r2SCAN+U run on Ac2NiO4 [I4/mmm] finished: heat capacity at constant volume (50 K) = 39.2 J/(mol K), heat capacity at constant volume (100 K) = 82.6 J/(mol K), heat capacity at constant volume (200 K) = 129.5 J/(mol K), heat capacity at constant volume (298 K) = 149.8 J/(mol K), heat capacity at constant volume (600 K) = 167.3 J/(mol K), heat capacity at constant volume (1000 K) = 172.2 J/(mol K)
r2SCAN+rVV10 run on Cd(C2H6OS)2(SCN)2 [P-1] finished: heat capacity at constant volume (50 K) = 103 J/(mol K), heat capacity at constant volume (100 K) = 186 J/(mol K), heat capacity at constant volume (200 K) = 275 J/(mol K), heat capacity at constant volume (298 K) = 335 J/(mol K), heat capacity at constant volume (600 K) = 456 J/(mol K), heat capacity at constant volume (1000 K) = 540 J/(mol K)
r2SCAN+rVV10 run on RbFe2Se3 [Cmcm] finished: heat capacity at constant volume (50 K) = 61.8 J/(mol K), heat capacity at constant volume (100 K) = 102.6 J/(mol K), heat capacity at constant volume (200 K) = 132.6 J/(mol K), heat capacity at constant volume (298 K) = 141.6 J/(mol K), heat capacity at constant volume (600 K) = 147.6 J/(mol K), heat capacity at constant volume (1000 K) = 148.8 J/(mol K)
r2SCAN+U run on SrMn(PO4)2 [P-3] finished: heat capacity at constant volume (50 K) = 32 J/(mol K), heat capacity at constant volume (100 K) = 80 J/(mol K), heat capacity at constant volume (200 K) = 151 J/(mol K), heat capacity at constant volume (298 K) = 197 J/(mol K), heat capacity at constant volume (600 K) = 259 J/(mol K), heat capacity at constant volume (1000 K) = 283 J/(mol K)
r²SCAN run on MgSeO4 [Pnma] finished: heat capacity at constant volume (50 K) = 15.0 J/(mol K), heat capacity at constant volume (100 K) = 43.8 J/(mol K), heat capacity at constant volume (200 K) = 84.0 J/(mol K), heat capacity at constant volume (298 K) = 106.2 J/(mol K), heat capacity at constant volume (600 K) = 133.8 J/(mol K), heat capacity at constant volume (1000 K) = 143.4 J/(mol K)
r²SCAN run on MgO2 [Pa-3] finished: heat capacity at constant volume (50 K) = 2.1 J/(mol K), heat capacity at constant volume (100 K) = 13.5 J/(mol K), heat capacity at constant volume (200 K) = 39.3 J/(mol K), heat capacity at constant volume (298 K) = 53.1 J/(mol K), heat capacity at constant volume (600 K) = 67.8 J/(mol K), heat capacity at constant volume (1000 K) = 72.0 J/(mol K)
r²SCAN run on Y2Se2S [Cmcm] finished: heat capacity at constant volume (50 K) = 40.5 J/(mol K), heat capacity at constant volume (100 K) = 83.0 J/(mol K), heat capacity at constant volume (200 K) = 110.5 J/(mol K), heat capacity at constant volume (298 K) = 118.0 J/(mol K), heat capacity at constant volume (600 K) = 123.0 J/(mol K), heat capacity at constant volume (1000 K) = 124.0 J/(mol K)
r2SCAN+U run on PdVF6 [P-1] finished: heat capacity at constant volume (50 K) = 32.8 J/(mol K), heat capacity at constant volume (100 K) = 80.0 J/(mol K), heat capacity at constant volume (200 K) = 138.4 J/(mol K), heat capacity at constant volume (298 K) = 164.8 J/(mol K), heat capacity at constant volume (600 K) = 189.6 J/(mol K), heat capacity at constant volume (1000 K) = 196.0 J/(mol K)
r2SCAN+rVV10 run on K2TiS3 [C2/c] finished: heat capacity at constant volume (50 K) = 48.0 J/(mol K), heat capacity at constant volume (100 K) = 90.6 J/(mol K), heat capacity at constant volume (200 K) = 125.4 J/(mol K), heat capacity at constant volume (298 K) = 137.4 J/(mol K), heat capacity at constant volume (600 K) = 146.4 J/(mol K), heat capacity at constant volume (1000 K) = 148.2 J/(mol K)
r²SCAN run on Ag6GeF12 [R-3] finished: heat capacity at constant volume (50 K) = 160 J/(mol K), heat capacity at constant volume (100 K) = 274 J/(mol K), heat capacity at constant volume (200 K) = 384 J/(mol K), heat capacity at constant volume (298 K) = 426 J/(mol K), heat capacity at constant volume (600 K) = 460 J/(mol K), heat capacity at constant volume (1000 K) = 469 J/(mol K)
r²SCAN run on PdF2 [Pa-3] finished: heat capacity at constant volume (50 K) = 12.6 J/(mol K), heat capacity at constant volume (100 K) = 33.3 J/(mol K), heat capacity at constant volume (200 K) = 57.0 J/(mol K), heat capacity at constant volume (298 K) = 65.7 J/(mol K), heat capacity at constant volume (600 K) = 72.3 J/(mol K), heat capacity at constant volume (1000 K) = 73.8 J/(mol K)
r²SCAN run on ZnMnCr4Se8 [F-43m] finished: heat capacity at constant volume (50 K) = 87 J/(mol K), heat capacity at constant volume (100 K) = 210 J/(mol K), heat capacity at constant volume (200 K) = 301 J/(mol K), heat capacity at constant volume (298 K) = 326 J/(mol K), heat capacity at constant volume (600 K) = 343 J/(mol K), heat capacity at constant volume (1000 K) = 347 J/(mol K)
r²SCAN run on LaCuSe2 [P21/c] finished: heat capacity at constant volume (50 K) = 42.8 J/(mol K), heat capacity at constant volume (100 K) = 76.4 J/(mol K), heat capacity at constant volume (200 K) = 92.8 J/(mol K), heat capacity at constant volume (298 K) = 96.4 J/(mol K), heat capacity at constant volume (600 K) = 98.8 J/(mol K), heat capacity at constant volume (1000 K) = 99.6 J/(mol K)
r²SCAN run on MgIr2O6 [P42/mnm] finished: heat capacity at constant volume (50 K) = 15.3 J/(mol K), heat capacity at constant volume (100 K) = 50.4 J/(mol K), heat capacity at constant volume (200 K) = 117.0 J/(mol K), heat capacity at constant volume (298 K) = 158.4 J/(mol K), heat capacity at constant volume (600 K) = 203.4 J/(mol K), heat capacity at constant volume (1000 K) = 216.9 J/(mol K)
r²SCAN run on NiB [Pnma] finished: heat capacity at constant volume (50 K) = 3.8 J/(mol K), heat capacity at constant volume (100 K) = 14.2 J/(mol K), heat capacity at constant volume (200 K) = 28.8 J/(mol K), heat capacity at constant volume (298 K) = 37.0 J/(mol K), heat capacity at constant volume (600 K) = 45.8 J/(mol K), heat capacity at constant volume (1000 K) = 48.4 J/(mol K); vs lab value: NiB (Cmcm): heat capacity = 34.63 J/(mol K) (298.15 K)
r²SCAN run on La3SbO3 [C2/m] finished: heat capacity at constant volume (50 K) = 50.4 J/(mol K), heat capacity at constant volume (100 K) = 98.7 J/(mol K), heat capacity at constant volume (200 K) = 142.1 J/(mol K), heat capacity at constant volume (298 K) = 157.5 J/(mol K), heat capacity at constant volume (600 K) = 170.1 J/(mol K), heat capacity at constant volume (1000 K) = 172.9 J/(mol K)
r2SCAN+rVV10 run on BaP [P-62m] finished: heat capacity at constant volume (50 K) = 20.2 J/(mol K), heat capacity at constant volume (100 K) = 35.2 J/(mol K), heat capacity at constant volume (200 K) = 44.6 J/(mol K), heat capacity at constant volume (298 K) = 47.2 J/(mol K), heat capacity at constant volume (600 K) = 49.2 J/(mol K), heat capacity at constant volume (1000 K) = 49.6 J/(mol K)
r2SCAN+U run on NiGe(BO3)2 [R-3] finished: heat capacity at constant volume (50 K) = 8 J/(mol K), heat capacity at constant volume (100 K) = 41 J/(mol K), heat capacity at constant volume (200 K) = 106 J/(mol K), heat capacity at constant volume (298 K) = 148 J/(mol K), heat capacity at constant volume (600 K) = 208 J/(mol K), heat capacity at constant volume (1000 K) = 232 J/(mol K)
r²SCAN run on IrS2 [Pnma] finished: heat capacity at constant volume (50 K) = 9.3 J/(mol K), heat capacity at constant volume (100 K) = 27.6 J/(mol K), heat capacity at constant volume (200 K) = 53.7 J/(mol K), heat capacity at constant volume (298 K) = 63.6 J/(mol K), heat capacity at constant volume (600 K) = 71.7 J/(mol K), heat capacity at constant volume (1000 K) = 73.8 J/(mol K); vs lab value: heat capacity = 65.9 J/(mol K) (298.15 K)
r²SCAN run on low-temperature monoclinic BaBiO3 [P21/c] finished: heat capacity at constant volume (50 K) = 34.5 J/(mol K), heat capacity at constant volume (100 K) = 66.5 J/(mol K), heat capacity at constant volume (200 K) = 98.0 J/(mol K), heat capacity at constant volume (298 K) = 110.0 J/(mol K), heat capacity at constant volume (600 K) = 120.5 J/(mol K), heat capacity at constant volume (1000 K) = 123.0 J/(mol K)
r²SCAN run on ZnBeSe2 [I-42d] finished: heat capacity at constant volume (50 K) = 23.2 J/(mol K), heat capacity at constant volume (100 K) = 51.2 J/(mol K), heat capacity at constant volume (200 K) = 76.8 J/(mol K), heat capacity at constant volume (298 K) = 87.2 J/(mol K), heat capacity at constant volume (600 K) = 96.4 J/(mol K), heat capacity at constant volume (1000 K) = 98.4 J/(mol K)
r²SCAN run on GdPd2Si2 [I4/mmm] finished: heat capacity at constant volume (50 K) = 37.0 J/(mol K), heat capacity at constant volume (100 K) = 74.0 J/(mol K), heat capacity at constant volume (200 K) = 104.5 J/(mol K), heat capacity at constant volume (298 K) = 114.5 J/(mol K), heat capacity at constant volume (600 K) = 122.0 J/(mol K), heat capacity at constant volume (1000 K) = 123.5 J/(mol K)
r²SCAN run on Mg3BeAl8O16 [P63mc] finished: heat capacity at constant volume (50 K) = 11 J/(mol K), heat capacity at constant volume (100 K) = 84 J/(mol K), heat capacity at constant volume (200 K) = 300 J/(mol K), heat capacity at constant volume (298 K) = 448 J/(mol K), heat capacity at constant volume (600 K) = 616 J/(mol K), heat capacity at constant volume (1000 K) = 666 J/(mol K)
r2SCAN+rVV10 run on InGa3Se4 [P63mc] finished: heat capacity at constant volume (50 K) = 69.6 J/(mol K), heat capacity at constant volume (100 K) = 132.8 J/(mol K), heat capacity at constant volume (200 K) = 176.8 J/(mol K), heat capacity at constant volume (298 K) = 188.8 J/(mol K), heat capacity at constant volume (600 K) = 196.8 J/(mol K), heat capacity at constant volume (1000 K) = 198.4 J/(mol K)
r²SCAN run on Ba7Pd(BO3)6 [R-3] finished: heat capacity at constant volume (50 K) = 138 J/(mol K), heat capacity at constant volume (100 K) = 291 J/(mol K), heat capacity at constant volume (200 K) = 458 J/(mol K), heat capacity at constant volume (298 K) = 554 J/(mol K), heat capacity at constant volume (600 K) = 698 J/(mol K), heat capacity at constant volume (1000 K) = 755 J/(mol K)
r²SCAN run on LiIO4 [P21/c] finished: heat capacity at constant volume (50 K) = 27.6 J/(mol K), heat capacity at constant volume (100 K) = 57.0 J/(mol K), heat capacity at constant volume (200 K) = 93.6 J/(mol K), heat capacity at constant volume (298 K) = 112.8 J/(mol K), heat capacity at constant volume (600 K) = 136.8 J/(mol K), heat capacity at constant volume (1000 K) = 144.6 J/(mol K)
r²SCAN run on Cr3IrN [Pm-3m] finished: heat capacity at constant volume (50 K) = 24.0 J/(mol K), heat capacity at constant volume (100 K) = 59.5 J/(mol K), heat capacity at constant volume (200 K) = 91.0 J/(mol K), heat capacity at constant volume (298 K) = 104.5 J/(mol K), heat capacity at constant volume (600 K) = 118.5 J/(mol K), heat capacity at constant volume (1000 K) = 122.5 J/(mol K)
r2SCAN+rVV10 run on Rb3Se2S [P-62m] finished: heat capacity at constant volume (50 K) = 87.6 J/(mol K), heat capacity at constant volume (100 K) = 123.6 J/(mol K), heat capacity at constant volume (200 K) = 140.4 J/(mol K), heat capacity at constant volume (298 K) = 145.2 J/(mol K), heat capacity at constant volume (600 K) = 148.2 J/(mol K), heat capacity at constant volume (1000 K) = 149.4 J/(mol K)
r²SCAN run on orthorhombic CaHfO3 [Pnma] finished: heat capacity at constant volume (50 K) = 15.5 J/(mol K), heat capacity at constant volume (100 K) = 44.0 J/(mol K), heat capacity at constant volume (200 K) = 81.5 J/(mol K), heat capacity at constant volume (298 K) = 99.5 J/(mol K), heat capacity at constant volume (600 K) = 117.0 J/(mol K), heat capacity at constant volume (1000 K) = 122.0 J/(mol K)
r2SCAN+rVV10 run on Ca5GeBr12 [C2/m] finished: heat capacity at constant volume (50 K) = 211 J/(mol K), heat capacity at constant volume (100 K) = 344 J/(mol K), heat capacity at constant volume (200 K) = 416 J/(mol K), heat capacity at constant volume (298 K) = 434 J/(mol K), heat capacity at constant volume (600 K) = 445 J/(mol K), heat capacity at constant volume (1000 K) = 448 J/(mol K)
r²SCAN run on Ti2O(PO4)2 [P-1] finished: heat capacity at constant volume (50 K) = 30 J/(mol K), heat capacity at constant volume (100 K) = 81 J/(mol K), heat capacity at constant volume (200 K) = 160 J/(mol K), heat capacity at constant volume (298 K) = 209 J/(mol K), heat capacity at constant volume (600 K) = 280 J/(mol K), heat capacity at constant volume (1000 K) = 306 J/(mol K)
r²SCAN run on orthorhombic CuS finished: heat capacity at constant volume (50 K) = 14.6 J/(mol K), heat capacity at constant volume (100 K) = 27.8 J/(mol K), heat capacity at constant volume (200 K) = 40.8 J/(mol K), heat capacity at constant volume (298 K) = 45.2 J/(mol K), heat capacity at constant volume (600 K) = 48.6 J/(mol K), heat capacity at constant volume (1000 K) = 49.4 J/(mol K); vs lab value: CuS (P63/mmc): heat capacity = 47.8 J/(mol K) (298 K)